Computed values

Zr4PtAg [P4/mmm, tetragonal]
functional: DFT-PBEsol
energy of formation: -0.42 eV/atom

C22H28Cd3N2O14P2 [P-1]
functional: r2SCAN+rVV10
elastic constant (C24): -0.1 GPa
elastic constant (C25): -7.3 GPa
elastic constant (C26): 15.3 GPa
elastic constant (C34): -2.8 GPa
elastic constant (C35): -6.4 GPa
elastic constant (C36): 7.1 GPa

InGa2Al2P5 [R3m, rhombohedral]
functional: hybrid DFT (HSE06)
computed smallest direct gap: 2.198 eV

Dy2Tl [Pmmn, orthorhombic]
functional: DFT (r2SCAN)
width of hyperbolic range: 0.00 eV
mean interband ε2 from 800 to 2500 nm: 31

CoTi3Sn2(PO4)6 [P1, triclinic]
functional: hybrid DFT (HSE06)
computed band gap: 3.23 eV

Mg3Rh2PdIn3 [P-62m, hexagonal], neutral Mg_In, supercell size: 27 atoms, reference: pure elements
functional: DFT (r2SCAN)
defect formation energy: 0.09 eV

Mg14ZnNiO16 [P4/mmm]
functional: r2SCAN+U
shear modulus: 129 GPa
Young's modulus: 309 GPa
Poisson ratio: 0.20
density: 4.02 g/cm³
hydrostatic bulk modulus: 171 GPa
universal anisotropy index: 0.14

MgSn2Bi2 [R-3m, rhombohedral]
functional: PBEsol+SOC
remark: doubtful: it includes the strain energy of another functional's geometry
energy of formation: -0.02 eV/atom

Y3AsTe2 [P-3m1]
functional: DFT-PBEsol
lowest optical phonon at the zone centre (negative if imaginary): 85.49 cm⁻¹

Pb3Ag2Zn2P4 [P-3m1, trigonal]
functional: DFT-PBEsol
energy of formation: 0.01 eV/atom

TlBiCl4 [C2/c, monoclinic]
functional: r2SCAN+rVV10
hole mass (at 3° from the normal to the ab plane): 1.1 m_e
hole mass (along b): 1.6 m_e
hole mass (at 3° from a): 5.7 m_e

ordered Mg0.5Zn0.5Se [Pmn2_1, orthorhombic], at T = 600 K
functional: r2SCAN+rVV10
lattice thermal conductivity (a): 6.0 W/(m K)
lattice thermal conductivity (b): 5.3 W/(m K)
lattice thermal conductivity (c): 5.5 W/(m K)